Computed values

[LDA (VWN)] VSn2S6 in P-3m1 (remark: another spin order may be lower): total magnetic moment = 1.01 μB/formula unit
[DFT-r2SCAN] RuRhNiCo in #35 (remark: another spin order may be lower): total magnetic moment = 5.21 μB/formula unit
[MS-B86bl] LiFeSn2O6 in R3 (remark: another spin order may be lower): total magnetic moment = 5.0 μB/formula unit
[DFT-r2SCAN] Hf2Zr7TlC8Sb in #160: total magnetic moment = 0.00 μB/formula unit
[r²SCAN+U+rVV10] Mn3W2Cl12 in #8 (remark: the magnetic order is undecided): total magnetic moment = 15.00 μB/formula unit
[DFT-r2SCAN] Zr2Mn2Ge2C in I4/mmm: total magnetic moment = 0.00 μB/formula unit
[HSEsol] AgInAl4Se8 in C2: total magnetic moment = 0.00 μB/formula unit
[DFT-r2SCAN] Ti2Fe3Co2 in Cm (remark: doubtful; another spin order may be lower): total magnetic moment = 8.57 μB/formula unit
[DFT-r2SCAN] V3O5F in #31: total magnetic moment = 4.00 μB/formula unit
[rev-vdW-DF2] Ga2As2Te5 in #164: total magnetic moment = 0.00 μB/formula unit
[DFT (LDA)] manganese aluminum boride MAB phase (remark: other calculations of this phase find no net moment): total magnetic moment = 0.73 μB/formula unit
[DFT-r2SCAN] CoNiAs in #38: total magnetic moment = 0.00 μB/formula unit
[r²SCAN+rVV10] CuGe2Sb2 in P-3m1: total magnetic moment = 0.00 μB/formula unit
[DFT-PBE] TiMo2NbO8 in #12 (remark: not the ground state): total magnetic moment = 2.71 μB/formula unit
[DFT-r2SCAN] SrGa4Al8O19 in P63/mmc: total magnetic moment = 0.00 μB/formula unit
[r²SCAN+rVV10] CsNaSn2Se5 in #9: total magnetic moment = 0.00 μB/formula unit